At the r²SCAN level, monoclinic La2C3N6 (C2/m) shows a maximum phonon frequency of 2225 cm-1, a maximum ωLO(Γ) of 2223 cm-1, a mean vibrational frequency of 556 cm-1, a Debye characteristic temperature from the first moment of the phonon spectrum of 1068 K, a max. phononic bandgap width of 676 cm-1 and a vibrational zero-point energy of 103.5 meV per atom.
According to r²SCAN, orthorhombic TaBa2O5 (Pnma) has a second-order elastic constant C11 of 140 GPa, a second-order elastic constant C12 of 44.8 GPa, a second-order elastic constant C13 of 55.9 GPa, a second-order elastic constant C22 of 153 GPa, a second-order elastic constant C23 of 53.2 GPa and a second-order elastic constant C33 of 144 GPa.
According to r²SCAN, CaSn2O5 (Cmcm) has a cell volume per atom of 14.3 Å^3/atom.
According to r²SCAN+U, monoclinic CrMn2O4 (C2/c) (at T = 600 K) has a phonon thermal conductivity along the a axis of 8.1 W/m·K, a κL,b of 8.6 W/m·K and a κL,c of 8.4 W/m·K.